crystal	space group	case	theory	result
γ-Sr₂GeSe₄	-	-	r2SCAN+rVV10	m_h* (∥ a) 1.3 m_0; m*_h,b 1.3 m_0; hole effective mass along the c axis 2.6 m_0
YAgTe2	R-3m	-	HSE06 hybrid DFT	calculated minimum direct band gap 2.05 eV; calculated E_g^SOC 1.41 eV; calculated minimum direct band gap with spin-orbit coupling 1.73 eV
Ba2CuTeO6	I4/mmm	-	r2SCAN meta-GGA	mean combined spin moment of each Cu atom and the polarization it induces 0.92 μB
Cr₂FeTe₄	C2/m, No. 12	-	r2SCAN meta-GGA	logarithmic volume derivative of the magnetic moment 0.58; hydrostatic bulk modulus 44.0 GPa
MgCdMnTe3	P3m1	-	r2SCAN+rVV10	principal component of the electric field gradient at the magnesium site 0.038 ×10²¹ V/m²; asymmetry parameter of the electric field gradient at Mg 0.35; magnitude of the Mg quadrupole coupling constant 0.181 MHz; maximum magnesium nuclear quadrupole resonance (NQR) frequency 0.053 MHz; principal component of the electric field gradient at the cadmium site -0.129 ×10²¹ V/m²; asymmetry parameter of the electric field gradient at Cd 0.87
PtRhSr₂	Amm2, No. 38	-	r2SCAN meta-GGA	small-sphere absorption in water over the 400–700 nm range 15 μm²/μm³; small-sphere absorption in water over the 700–1350 nm range 7.6 μm²/μm³
BiInPd₆Ba₂	C2/m, No. 12	-	r2SCAN meta-GGA	density of electronic states at ε_F 0.48 per eV per atom
Fd3̄m C(110) covered by Pnma SrH₂(100)	-	-	r2SCAN+rVV10 with HSE06 band edges	VBO (film − the substrate) 0.12 eV; CBO (film − the substrate) -0.98 eV
BiScP₂O₈	P3̄m1, No. 164	-	r2SCAN meta-GGA	bandgap pressure coefficient α_P 52.9 meV/GPa; calculated volumetric deformation potential of the energy gap -6.54 eV; calculated change in the smallest direct energy gap per unit volumetric strain -7.58 eV; hydrostatic bulk modulus 124 GPa
RuTi₂Si₂	C2/m, No. 12	-	LDA (VWN)	D(E) averaged from about 0.4 eV below to about 0.4 eV above E_F 0.732 states/eV per atom
SnAu₂Y₂(101) surface	P4₂/mnm, No. 136	10.7 Å thick layer	HSE03	D(E) averaged from about 0.2 eV below to about 0.2 eV above E_F 0.509 states/eV per atom
AlCuP₂Se₆	R3, No. 146	Br on the Se site (Br_Se), 9b site (0.01, 0.35, 0.15)	r2SCAN+rVV10 with HSE06 band edges	ZPL energy for hole capture by the -1 charge state 1.14 eV; relaxation energy for hole capture in charge state -1 0.24 eV; average phonon energy for hole capture in charge state -1 14 meV; Huang–Rhys factor S (lower bound, hole capture, q = -1) 17.6; crossing-point barrier for nonradiative multiphonon hole capture by the center in charge state -1 0.84 eV; vertical emission energy for radiative hole capture by the -1 state 0.90 eV
FeK₄Se₄	P4₂/nmc, No. 137	-	r2SCAN+rVV10	magnetic moment 0.44 μ_B/atom
InScY₂N₄	Pmmm, No. 47	-	r2SCAN+rVV10	reciprocal of the direction-averaged inverse hole effective mass 0.435 m_0
AcCl3	P63/m	at 300 K	r2SCAN+rVV10	a-axis lattice thermal conductivity 2.1 W/(m·K); κ_L along b 2.1 W/(m·K); lattice thermal conductivity along [001] 3.9 W/(m·K)
Ga₂Au₈Y	C2/m, No. 12	-	r2SCAN meta-GGA	Ga 4p PDOS per atom integrated over occupied states 2.5; band center ε_4p − E_F of occupied Ga states -4.20 eV